Simulation summary

* Er2O2S (space group P-3m1): hybrid DFT (HSE06) (remark: 4f levels left out) computed band gap 4.2 eV
* Ag2HgSiTe4 (space group I-42m): GW (G0W0 from HSE06) computed band gap 0.9 eV